At the r2SCAN+rVV10 level, hexagonal ScZr3In3 [#176] shows a cell volume V of 314.6 Å³ and a number of atoms in the cell of 14.

According to PET-OMat-S (machine-learned potential), FeCo2Ni [P4/mmm] has a cell volume V of 44.06 Å³ and a number of formula units Z of 1.